Calculated properties

Calculations on cubic distrontium silicide (space group No. 225) with DFT-r2SCAN yield a unit cell volume of 444.0 Å³ and a number of formula units Z of 4. With r2SCAN+U, we obtain for spinel magnesium chromite a unit cell volume (56 atoms) of 581.3 Å³. Calculations on TaHf2S4Se2 (space group No. 12) with rVV10 yield a unit cell volume (Z = 2) of 410.5 Å³ and a volume per atom of 22.80 Å³. Calculations on face-centered cubic ruthenium with DFT-r2SCAN yield a unit cell volume of 54.23 Å³ and a number of atoms in the cell of 4. Calculations on Co3Ta (space group No. 166) with DFT-PBE yield a unit cell volume (hexagonal axes, Z = 9) of 432.0 Å³. Calculations on BaGeF (space group No. 166) with DFT-PBEsol yield a unit cell volume (hexagonal axes) of 417.7 Å³, a number of formula units Z of 6 and a volume per atom of 23.21 Å³. Calculations on Sn3Co2Te3 (space group No. 148) with r2SCAN+rVV10 yield a unit cell volume (hexagonal axes) of 2257 Å³ and a number of formula units Z of 12. With DFT-PBEsol, we obtain for NbZrC (space group P3m1) a unit cell volume of 45.35 Å³ and a number of atoms in the cell of 3. With DFT-r2SCAN, we obtain for BaCsBr3 (space group No. 63) a unit cell volume (20 atoms) of 846.4 Å³. With DFT-r2SCAN, we obtain for GaPtSi (space group No. 166) a unit cell volume (hexagonal axes) of 298.6 Å³ and a number of atoms in the cell of 18. With PBE+D3(BJ), we obtain for Al2NP (space group No. 160) a unit cell volume (hexagonal axes, Z = 3) of 178.1 Å³. With DFT-r2SCAN, we obtain for PmNdF6 (space group No. 150) a unit cell volume of 303.8 Å³ and a number of atoms in the cell of 24. Calculations on MgIn3 (space group Fmmm) with DFT (LDA) yield a unit cell volume of 368.6 Å³, a number of formula units Z of 4 and a volume per atom of 23.03 Å³. Calculations on Ta6WSi (space group Pm-3) with DFT-r2SCAN yield a unit cell volume of 137.5 Å³ and a number of formula units Z of 1. With PET-MAD-S 1.6 (machine-learned potential), we obtain for LiCaSr (space group No. 129) a unit cell volume (Z = 2) of 243.1 Å³. With DFT-HSE06, we obtain for spinel cadmium ferrite (space group No. 227) a unit cell volume of 661.4 Å³ and a number of formula units Z of 8. With r2SCAN+rVV10, we obtain for Ca3Sb2Te2S4 (space group No. 166) a unit cell volume (hexagonal axes, 33 atoms) of 866.2 Å³. Calculations on MoTi4W3Si8 (space group No. 6) with DFT-PBEsol yield a unit cell volume of 227.8 Å³, a number of formula units Z of 1 and a volume per atom of 14.24 Å³. Calculations on Rh2H3 (space group No. 167) with DFT-r2SCAN yield a unit cell volume (hexagonal axes) of 222.0 Å³ and a number of formula units Z of 6. Calculations on Si2GeSn (space group No. 156) with GFN1-xTB (tight binding) yield a unit cell volume of 201.3 Å³ and a number of formula units Z of 2. With r2SCAN+rVV10, we obtain for K7Rb2Cl11 (space group No. 2) a unit cell volume of 633.8 Å³ and a number of atoms in the cell of 20. Calculations on PdBr4 (space group No. 13) with rev-vdW-DF2 yield a unit cell volume of 267.1 Å³ and a number of formula units Z of 2. With DFT-r2SCAN, we obtain for In4Mg3Sc (space group No. 139) a unit cell volume (Z = 2) of 356.3 Å³ and a volume per atom of 22.27 Å³. Calculations on Cr2MnK2S6 (space group No. 12) with DFT-r2SCAN yield a unit cell volume (22 atoms) of 474.5 Å³. With r2SCAN+rVV10, we obtain for AgRb2SbTe4 (space group No. 70) a unit cell volume of 2377 Å³ and a number of atoms in the cell of 64. With r2SCAN+rVV10, we obtain for ZrMnCs2Se4 (space group No. 70) a unit cell volume of 2294 Å³, a number of atoms in the cell of 64 and a volume per atom of 35.85 Å³. Calculations on bismuth monobromide (BiBr) (space group No. 12) with r2SCAN+D3(BJ) yield a unit cell volume (Z = 8) of 560.8 Å³ and a volume per atom of 35.05 Å³. Calculations on AlBN2 (space group No. 156) with DFT-PBEsol yield a unit cell volume (4 atoms) of 32.84 Å³. With DFT-PBEsol, we obtain for Nb6TaZr (space group No. 38) a unit cell volume (Z = 2) of 288.1 Å³ and a volume per atom of 18.01 Å³. With BEEF-vdW, we obtain for AlSeH (space group P1) a unit cell volume of 139.6 Å³, a number of atoms in the cell of 6 and a volume per atom of 23.26 Å³. With DFT (LDA), we obtain for half-Heusler lithium zinc arsenide (space group No. 216) a unit cell volume (Z = 4) of 195.8 Å³. Calculations on PbO2 (space group I41/amd) with TM yield a unit cell volume of 196.2 Å³ and a number of atoms in the cell of 12.